Computed values

TiW5Si4 in #123 was studied in HSE, where its unit-cell volume equals 144.1 Å³ and its number of atoms in the cell equals 10. Within r²SCAN+U+rVV10, Ag3FeCl6 in #146 is found to have a unit-cell volume (hexagonal axes) of 660.6 Å³ and a number of formula units Z of 3. Within HSE06+D3(BJ), Hf2S3Te in #156 is found to have a unit-cell volume of 137.3 Å³ and a number of formula units Z of 1. Within r²SCAN+rVV10, hemimorphite (Zn4Si2O7(OH)2·H2O) is found to have a unit-cell volume of 454.4 Å³, a number of formula units Z of 2 and a volume per atom of 11.36 Å³. ScZr3Al2 in P-4m2 was studied in MACE-MPA-0 (machine-learned potential), where its unit-cell volume (Z = 1) equals 129.4 Å³ and its volume per atom equals 21.56 Å³. ZrRuSi in #62 was studied in r²SCAN, where its unit-cell volume equals 193.4 Å³, its number of formula units Z equals 4 and its volume per atom equals 16.12 Å³. Ir3RuO8 in R-3 was studied in SevenNet-0 (machine-learned potential), where its unit-cell volume (hexagonal axes) equals 358.4 Å³ and its number of atoms in the cell equals 36. alpha-VIr in Cmmm was studied in GGA-PBEsol, where its unit-cell volume equals 106.9 Å³ and its number of atoms in the cell equals 8. Within PBEsol+D3, Janus SnSSe is found to have a unit-cell volume (Z = 1) of 69.50 Å³. AuAgSn2 in #51 was studied in GGA-PBEsol, where its unit-cell volume (8 atoms) equals 180.0 Å³. Ni2Cu4Al9 in P-3m1 was studied in r²SCAN, where its unit-cell volume (Z = 1) equals 212.2 Å³ and its volume per atom equals 14.15 Å³. LiPF6 in #149 was studied in r²SCAN, where its unit-cell volume equals 82.00 Å³ and its number of formula units Z equals 1. Within r²SCAN, Cu2MoO6 in #60 is found to have a unit-cell volume of 364.3 Å³ and a number of formula units Z of 4. Within PBE+D3(BJ), wurtzite AlAs in P63mc is found to have a unit-cell volume of 91.34 Å³, a number of formula units Z of 2 and a volume per atom of 22.84 Å³. LaIrSi3 in #107 was studied in AM05, where its unit-cell volume equals 176.7 Å³ and its number of formula units Z equals 2. perovskite YTiO3 was studied in r²SCAN, where its unit-cell volume (20 atoms) equals 230.0 Å³. MgSiN2 in #160 was studied in PBE+D3(BJ), where its unit-cell volume (hexagonal axes) equals 131.0 Å³ and its number of atoms in the cell equals 12. Within r²SCAN+D3, Ca2ZrSnN4 in P2/c is found to have a unit-cell volume (16 atoms) of 209.3 Å³. Within HSE, Tl2Ga2AlAs5 in #119 is found to have a unit-cell volume (Z = 2) of 513.1 Å³. chalcopyrite CdSiAs2 in I-42d was studied in optB88-vdW, where its unit-cell volume equals 401.6 Å³, its number of formula units Z equals 4 and its volume per atom equals 25.10 Å³. Ga4B3As7 in #146 was studied in MACE-MPA-0 (machine-learned potential), where its unit-cell volume (hexagonal axes, Z = 3) equals 799.0 Å³. Within r²SCAN, delta-WN in #187 is found to have a unit-cell volume of 20.50 Å³ and a number of atoms in the cell of 2. RhAl5 in #140 was studied in r²SCAN+SOC, where its unit-cell volume equals 394.4 Å³, its number of formula units Z equals 4 and its volume per atom equals 16.43 Å³. ScGaN2 in C2 was studied in PET-OMAD-S (machine-learned potential), where its unit-cell volume equals 248.3 Å³ and its number of formula units Z equals 6.